First-principles data

crystal, symmetry, method, result
filled β-Mn-type Mo₃Rh₂N, -, r2SCAN meta-GGA, mean Bader basin volume (Mo) 12.9 Å³; mean Bader basin volume (Rh) 15.4 Å³; mean Bader basin volume (N) 8.6 Å³
ZrAu₂Zn, "Fm-3m, cubic", r2SCAN meta-GGA, mean Bader basin volume (Zr) 13.2 Å³; mean Bader basin volume (Au) 22.4 Å³; mean Bader basin volume (Zn) 13.2 Å³
Y₄GeTeS₂, "P2/m, monoclinic", r2SCAN meta-GGA, mean Bader basin volume (Y) 16.1 Å³; mean Bader basin volume (Ge) 34.3 Å³; mean Bader basin volume (Te) 37.7 Å³; mean Bader basin volume (S) 29.2 Å³
Ca₂Pt₃Cu, "P6₃/mmc, hexagonal", r2SCAN meta-GGA, mean Bader basin volume (Ca) 12.8 Å³; mean Bader basin volume (Pt) 23.0 Å³; mean Bader basin volume (Cu) 13.9 Å³
Ce5AgSn3, P63/mcm, r2SCAN meta-GGA, mean Bader basin volume (Ce) 24.7 Å³; mean Bader basin volume (Ag) 27.0 Å³; mean Bader basin volume (Sn) 38.8 Å³
Ca₂MnRhO₆, "C2/m, monoclinic", r²SCAN+U, mean Bader basin volume (Ca) 11.2 Å³; mean Bader basin volume (Mn) 6.6 Å³; mean Bader basin volume (Rh) 10.6 Å³; mean Bader basin volume (O) 11.5 Å³
Mg₃ZrRh₂, "Amm2, orthorhombic", r2SCAN meta-GGA, mean Bader basin volume (Mg) 7.3 Å³; mean Bader basin volume (Zr) 19.6 Å³; mean Bader basin volume (Rh) 33.2 Å³
Y3Ru2, I4/mmm, r²SCAN+rVV10, mean Bader basin volume (Y) 18.0 Å³; mean Bader basin volume (Ru) 29.1 Å³